At the DFT (PBE) level, holmium nickel germanide (HoNi4Ge12) (Im-3) shows a unit cell volume (34 atoms) of 589.6 Å³.
According to DFT (PBEsol), lanthanum indium sulfide (LaInS2) (R-3m) has a unit cell volume (hexagonal axes) of 331.5 Å³, a number of formula units Z of 3 and a volume per atom of 27.62 Å³.
According to DFT (r2SCAN), lanthanum nickel ruthenium germanide (LaNiRuGe2) (I-4m2) has a unit cell volume (10 atoms) of 181.0 Å³ and a volume per atom of 18.10 Å³.
According to DFT (PBEsol), hexagonal B2Re (P6_3/mmc) has a unit cell volume of 53.88 Å³ and a number of formula units Z of 2.
According to SCAN, CsKH2I4 (I422) has a unit cell volume (16 atoms) of 621.2 Å³.
According to DFT (PBEsol), TaB (Cmcm) has a unit cell volume (Z = 4) of 88.94 Å³.
According to DFT (r2SCAN), BO4V2 (Pnma) has a unit cell volume of 270.5 Å³ and a number of formula units Z of 4.
At the BEEF-vdW level, the Y-Pd-Zn-Al compound YPdZn2Al (Imm2) shows a unit cell volume (Z = 2) of 188.4 Å³.
At the r²SCAN+rVV10 level, BaClH3Sr (P3m1) shows a unit cell volume (6 atoms) of 110.6 Å³.
At the DFT (PBEsol) level, alpha-CuInSe2 shows a unit cell volume of 383.6 Å³ and a number of atoms in the cell of 16.
According to DFT (PBEsol), CGeSi2 (P3m1) has a unit cell volume of 178.3 Å³ and a number of atoms in the cell of 12.
At the MACE-MPA-0 (machine-learned potential) level, scandium titanium aluminum oxide (Sc2TiAlO6) (P4/mmm) shows a unit cell volume (10 atoms) of 107.1 Å³.
At the DFT (LDA) level, AsNb3Si5 (C2) shows a unit cell volume of 261.7 Å³, a number of formula units Z of 2 and a volume per atom of 14.54 Å³.
At the hybrid DFT (HSE06) level, CuIn3Se5 (C2221) shows a unit cell volume of 990.4 Å³, a number of atoms in the cell of 36 and a volume per atom of 27.51 Å³.
At the hybrid DFT (HSE06) level, C2NZr6 (P-31m) shows a unit cell volume of 152.2 Å³ and a number of formula units Z of 1.
At the DFT (r2SCAN) level, BeGeAs2 (I-42d) shows a unit cell volume (16 atoms) of 317.4 Å³.
At the optB86b-vdW level, Pa2Re (R-3m) shows a unit cell volume (hexagonal axes) of 188.6 Å³ and a number of formula units Z of 3.
According to DFT (r2SCAN), the Sr-Ga-Al compound Sr3Ga3Al2 (Pnma) has a unit cell volume of 841.9 Å³ and a number of atoms in the cell of 32.
According to DFT (r2SCAN), La8RuAu2 (C2/m) has a unit cell volume of 686.8 Å³ and a number of formula units Z of 2.
At the hybrid DFT (HSE06) level, the Ti-W compound Ti5W (Cmmm) shows a unit cell volume (12 atoms) of 203.6 Å³.
At the TPSS level, IrCoNiSi6 (I4mm) shows a unit cell volume (18 atoms) of 244.4 Å³.
According to DFT (r2SCAN), GeO3Pt (P-1) has a unit cell volume of 839.2 Å³, a number of atoms in the cell of 80 and a volume per atom of 10.49 Å³.
At the DFT (PBE) level, rubidium cadmium mercury arsenide (RbCd2Hg2As3) (P-4m2) shows a unit cell volume (8 atoms) of 218.4 Å³.
According to r²SCAN+rVV10, barium gold arsenide (Ba2AuAs) (R-3m) has a unit cell volume (hexagonal axes, Z = 3) of 442.8 Å³.
At the hybrid DFT (HSE06) level, chalcopyrite BeSiAs2 (I-42d) shows a unit cell volume (Z = 4) of 301.8 Å³.
According to rev-vdW-DF2, F3N (I-43m) has a unit cell volume (32 atoms) of 517.8 Å³.
At the hybrid DFT (HSE06) level, BaCaMoO6Sr (F-43m) shows a unit cell volume (Z = 4) of 572.8 Å³ and a volume per atom of 14.32 Å³.
At the MACE-MPA-0 (machine-learned potential) level, the Co-Pd compound CoPd (R-3m) shows a unit cell volume (hexagonal axes) of 80.74 Å³, a number of atoms in the cell of 6 and a volume per atom of 13.46 Å³.
According to DFT (r2SCAN), CsHg2Li2RbTe4 (Cmm2) has a unit cell volume (20 atoms) of 723.3 Å³ and a volume per atom of 36.16 Å³.
At the DFT (PBE) level, zirconium titanium nitride (ZrTi7N4) (Amm2) shows a unit cell volume of 309.4 Å³ and a number of formula units Z of 2.
According to DFT (r2SCAN), cesium mercury fluoride (Cs2HgF4) (I4/mmm) has a unit cell volume of 313.3 Å³, a number of atoms in the cell of 14 and a volume per atom of 22.38 Å³.
According to DFT (PBEsol), the Ta-Cr compound Ta3Cr2 (R-3m) has a unit cell volume (hexagonal axes, 15 atoms) of 225.9 Å³ and a volume per atom of 15.06 Å³.